DFT results

| Crystal | Space group | Theory | Result |
|---|---|---|---|
| MgZnZrO4 | Imma | r²SCAN | electric field gradient Vzz at Mg 0.69 ×10²¹ V/m²; asymmetry parameter of the electric field gradient at Mg 0.32; modulus of the magnesium nuclear quadrupole coupling e²Qq/h 3.30 MHz; highest-frequency Mg NQR line 0.970 MHz; electric field gradient Vzz at Zn -2.56 ×10²¹ V/m²; asymmetry parameter of the electric field gradient at Zn 0.69 |
| GdCo2B2C | I4/mmm | r²SCAN | electric field gradient Vzz at Gd 13.9 ×10²¹ V/m²; asymmetry parameter of the electric field gradient at Gd 0.00; modulus of the gadolinium nuclear quadrupole coupling e²Qq/h 427 MHz; highest-frequency Gd NQR line 214 MHz; electric field gradient Vzz at Co 5.05 ×10²¹ V/m²; asymmetry parameter of the electric field gradient at Co 0.05 |
| YSc2S2 | R-3m, No. 166 | r²SCAN | electric field gradient Vzz at Y -1.28 ×10²¹ V/m²; asymmetry parameter of the electric field gradient at Y 0.00; electric field gradient Vzz at Sc -1.29 ×10²¹ V/m²; asymmetry parameter of the electric field gradient at Sc 0.00; modulus of the scandium nuclear quadrupole coupling e²Qq/h 6.88 MHz; highest-frequency Sc NQR line 1.47 MHz |
| C12H11Br2CuN3 | P21, No. 4 | r²SCAN+rVV10 | electric field gradient Vzz at Cu -8.37 ×10²¹ V/m²; asymmetry parameter of the electric field gradient at Cu 0.18; modulus of the copper nuclear quadrupole coupling e²Qq/h 44.5 MHz; highest-frequency Cu NQR line 22.4 MHz |
| Ag2Ga2TeSe3 | C2, No. 5 | r²SCAN+rVV10 | electric field gradient Vzz at Te -28.7 ×10²¹ V/m²; asymmetry parameter of the electric field gradient at Te 0.79 |
| KPuF6 | P-31c, No. 163 | r²SCAN+U | electric field gradient Vzz at K -2.19 ×10²¹ V/m²; asymmetry parameter of the electric field gradient at K 0.00; modulus of the potassium nuclear quadrupole coupling e²Qq/h 3.20 MHz; highest-frequency K NQR line 1.60 MHz; electric field gradient Vzz at F 7.86 ×10²¹ V/m²; asymmetry parameter of the electric field gradient at F 0.04 |
| Ru7B3 | P63mc, No. 186 | r²SCAN | electric field gradient Vzz at B -0.54 ×10²¹ V/m²; asymmetry parameter of the electric field gradient at B 0.17; modulus of the boron nuclear quadrupole coupling e²Qq/h 0.529 MHz; highest-frequency B NQR line 0.266 MHz |
| SrIn4Sn | P6/mmm, No. 191 | r²SCAN | electric field gradient Vzz at Sr -1.26 ×10²¹ V/m²; asymmetry parameter of the electric field gradient at Sr 0.00; modulus of the strontium nuclear quadrupole coupling e²Qq/h 9.32 MHz; highest-frequency Sr NQR line 1.55 MHz; electric field gradient Vzz at In 3.22 ×10²¹ V/m²; asymmetry parameter of the electric field gradient at In 0.00 |
| Ca3CuIn3Si2 | P-62m, No. 189 | r²SCAN | electric field gradient Vzz at Ca -0.93 ×10²¹ V/m²; asymmetry parameter of the electric field gradient at Ca 0.55; modulus of the calcium nuclear quadrupole coupling e²Qq/h 0.913 MHz; highest-frequency Ca NQR line 0.190 MHz; electric field gradient Vzz at Cu 1.07 ×10²¹ V/m²; asymmetry parameter of the electric field gradient at Cu 0.00 |
| Rh3Pt2B2 | C2/m | r²SCAN | electric field gradient Vzz at B 0.54 ×10²¹ V/m²; asymmetry parameter of the electric field gradient at B 0.53; modulus of the boron nuclear quadrupole coupling e²Qq/h 0.529 MHz; highest-frequency B NQR line 0.277 MHz |
| YPtSn2 | Cmcm | r²SCAN | electric field gradient Vzz at Y 4.67 ×10²¹ V/m²; asymmetry parameter of the electric field gradient at Y 0.23 |
| NbVSnC | P-3m1, No. 164 | r²SCAN | electric field gradient Vzz at Nb 2.39 ×10²¹ V/m²; asymmetry parameter of the electric field gradient at Nb 0.00; modulus of the niobium nuclear quadrupole coupling e²Qq/h 18.5 MHz; highest-frequency Nb NQR line 3.09 MHz; electric field gradient Vzz at V 1.83 ×10²¹ V/m²; asymmetry parameter of the electric field gradient at V 0.00 |
| C4H16Cl6N2Ti | Pnnm, No. 58 | r²SCAN+rVV10 | electric field gradient Vzz at N 1.54 ×10²¹ V/m²; asymmetry parameter of the electric field gradient at N 1; modulus of the nitrogen nuclear quadrupole coupling e²Qq/h 0.761 MHz; highest-frequency N NQR line 0.760 MHz; electric field gradient Vzz at Ti -0.159 ×10²¹ V/m²; asymmetry parameter of the electric field gradient at Ti 0.62 |
| MgNiCo5O12 | P1, No. 1 | r²SCAN+U+rVV10 | electric field gradient Vzz at Mg -0.84 ×10²¹ V/m²; asymmetry parameter of the electric field gradient at Mg 0.12; modulus of the magnesium nuclear quadrupole coupling e²Qq/h 4.06 MHz; highest-frequency Mg NQR line 1.21 MHz; electric field gradient Vzz at Ni 2.88 ×10²¹ V/m²; asymmetry parameter of the electric field gradient at Ni 0.54 |
| ZnRhSnS4 | Imma, No. 74 | r²SCAN | electric field gradient Vzz at Sn -6.45 ×10²¹ V/m²; asymmetry parameter of the electric field gradient at Sn 0.01 |
| Hf2TiGa | P4/mmm, No. 123 | r²SCAN | electric field gradient Vzz at Hf -8.28 ×10²¹ V/m²; asymmetry parameter of the electric field gradient at Hf 0.17; modulus of the hafnium nuclear quadrupole coupling e²Qq/h 675 MHz; highest-frequency Hf NQR line 144 MHz; electric field gradient Vzz at Ti -3.86 ×10²¹ V/m²; asymmetry parameter of the electric field gradient at Ti 0.06 |
| Ba3Pd | Cmcm, No. 63 | r²SCAN+rVV10 | electric field gradient Vzz at Pd -9.14 ×10²¹ V/m²; asymmetry parameter of the electric field gradient at Pd 0.54; modulus of the palladium nuclear quadrupole coupling e²Qq/h 146 MHz; highest-frequency Pd NQR line 41.6 MHz |
| Nb2MoIr | P4/mmm, No. 123 | r²SCAN | electric field gradient Vzz at Nb 1.07 ×10²¹ V/m²; asymmetry parameter of the electric field gradient at Nb 0.00; modulus of the niobium nuclear quadrupole coupling e²Qq/h 8.29 MHz; highest-frequency Nb NQR line 1.38 MHz; electric field gradient Vzz at Mo 5.28 ×10²¹ V/m²; asymmetry parameter of the electric field gradient at Mo 0.00 |
| CsAcCdTe3 | Cmcm, No. 63 | r²SCAN+rVV10 | electric field gradient Vzz at Cs -0.65 ×10²¹ V/m²; asymmetry parameter of the electric field gradient at Cs 0.14; modulus of the cesium nuclear quadrupole coupling e²Qq/h 0.054 MHz; highest-frequency Cs NQR line 0.012 MHz; electric field gradient Vzz at Cd -6.83 ×10²¹ V/m²; asymmetry parameter of the electric field gradient at Cd 0.22 |
| TaTe2 | Pnma, No. 62 | r²SCAN+rVV10 | electric field gradient Vzz at Ta -9.69 ×10²¹ V/m²; asymmetry parameter of the electric field gradient at Ta 0.93; modulus of the tantalum nuclear quadrupole coupling e²Qq/h 742 MHz; highest-frequency Ta NQR line 144 MHz |
| V10Si6P | P-31m, No. 162 | r²SCAN | electric field gradient Vzz at Si 3.27 ×10²¹ V/m²; asymmetry parameter of the electric field gradient at Si 0.81; electric field gradient Vzz at P -1.66 ×10²¹ V/m²; asymmetry parameter of the electric field gradient at P 0.00 |
| Ba3Bi2O6 | I4/mmm | r²SCAN | electric field gradient Vzz at Bi -49.8 ×10²¹ V/m²; asymmetry parameter of the electric field gradient at Bi 0.00; modulus of the bismuth nuclear quadrupole coupling e²Qq/h 508 MHz; highest-frequency Bi NQR line 84.7 MHz |
| Ti4C3As | P63/mmc, No. 194 | r²SCAN | electric field gradient Vzz at As -11.9 ×10²¹ V/m²; asymmetry parameter of the electric field gradient at As 0.00; modulus of the arsenic nuclear quadrupole coupling e²Qq/h 89.7 MHz; highest-frequency As NQR line 44.9 MHz |
| Ti2Mo3Si3 | Ibam, No. 72 | r²SCAN | electric field gradient Vzz at Ti -0.59 ×10²¹ V/m²; asymmetry parameter of the electric field gradient at Ti 0.39; modulus of the titanium nuclear quadrupole coupling e²Qq/h 3.55 MHz; highest-frequency Ti NQR line 0.749 MHz |